Simulation summary

Task: estimate the r²SCAN result for Cr3Pt4 (I4/mmm, tetragonal).
Answer: unit cell volume 191.4 Å³ and number of atoms in the cell 14

Task: estimate the PBEsol result for Ag7Ga2 (P-3m1, trigonal).
Answer: unit cell volume (Z = 1) 148.5 Å³

Q: What does PBE+D3(BJ) give for FeNbSe4 (Cm, monoclinic)?
A: The unit cell volume (12 atoms) is 235.0 Å³.

Q: What does r²SCAN give for Rb2KTmF6 (C2/m, monoclinic)?
A: The unit cell volume is 386.6 Å³ and the number of atoms in the cell is 20.